DFT results

Crystal, Space group, Functional, Result
C24H28O11S2, "C2, monoclinic", r2SCAN+rVV10, elastic constant (C46) -0.5 GPa
CaNi4Ir, Cmmm, r2SCAN, elastic constant (C44) 79.8 GPa; elastic constant (C55) 74.2 GPa; elastic constant (C66) 75.5 GPa
Cs4TlBr5, "I4, tetragonal", r2SCAN+rVV10, elastic constant (C16) -7.0 GPa
Ca(BC4N4)2·3H2O, "P-1, triclinic", r2SCAN+rVV10, elastic constant (C44) 9.3 GPa; elastic constant (C55) 8.8 GPa; elastic constant (C66) 8.5 GPa; elastic constant (C14) 0.7 GPa; elastic constant (C15) -4.8 GPa; elastic constant (C16) -1.8 GPa
half-Heusler HfRhSb, -, r2SCAN, elastic constant (C11) 241 GPa; elastic constant (C12) 112 GPa; elastic constant (C44) 75.3 GPa
FePd6In, "P4/mmm, tetragonal", r2SCAN, elastic constant (C11) 211 GPa; elastic constant (C12) 152 GPa; elastic constant (C13) 152 GPa; elastic constant (C33) 208 GPa; elastic constant (C44) 76.9 GPa; elastic constant (C66) 76.3 GPa
ZnAl10O16, "R3m, rhombohedral", r2SCAN, elastic constant (C11) 420 GPa; elastic constant (C12) 132 GPa; elastic constant (C13) 105 GPa; elastic constant (C33) 387 GPa; elastic constant (C44) 89.8 GPa; elastic constant (C14) -37.4 GPa
Ca(N2H4)2(BH4)2, C2/m, r2SCAN+rVV10, elastic constant (C46) 2.2 GPa
Ti3Ru2Ir, "P4/mmm, tetragonal", r2SCAN, elastic constant (C11) 326 GPa; elastic constant (C12) 212 GPa; elastic constant (C13) 153 GPa; elastic constant (C33) 417 GPa; elastic constant (C44) 95.7 GPa; elastic constant (C66) 98.0 GPa
Sc6C2AsSe3, C2/m, r2SCAN, elastic constant (C11) 193 GPa; elastic constant (C12) 46.5 GPa; elastic constant (C13) 63.0 GPa; elastic constant (C22) 210 GPa; elastic constant (C23) 67.2 GPa; elastic constant (C33) 192 GPa
La2Pd2Sn, P4/mbm, r2SCAN, elastic constant (C11) 110 GPa; elastic constant (C12) 58.6 GPa; elastic constant (C13) 66.4 GPa; elastic constant (C33) 113 GPa; elastic constant (C44) 34.0 GPa; elastic constant (C66) 33.4 GPa
Co4NiPt4, "I4/mmm, tetragonal", r2SCAN, elastic constant (C11) 370 GPa; elastic constant (C12) 138 GPa; elastic constant (C13) 200 GPa; elastic constant (C33) 279 GPa; elastic constant (C44) 126 GPa; elastic constant (C66) 55.0 GPa
V6ZnAl5, "Immm, orthorhombic", r2SCAN, elastic constant (C44) 162 GPa; elastic constant (C55) 112 GPa; elastic constant (C66) 65.5 GPa
C4H3Cl4O4Rb, P-1, r2SCAN+rVV10, elastic constant (C24) -0.9 GPa; elastic constant (C25) -1.6 GPa; elastic constant (C26) 3.5 GPa; elastic constant (C34) -0.9 GPa; elastic constant (C35) -2.6 GPa; elastic constant (C36) 1.7 GPa
Tl2Zn(H2P2O7)2·2H2O, P-1, r2SCAN, elastic constant (C11) 63.2 GPa; elastic constant (C12) 8.0 GPa; elastic constant (C13) 9.8 GPa; elastic constant (C22) 47.0 GPa; elastic constant (C23) 12.7 GPa; elastic constant (C33) 50.7 GPa
PtF3, "R-3, rhombohedral", r2SCAN, elastic constant (C15) -6.4 GPa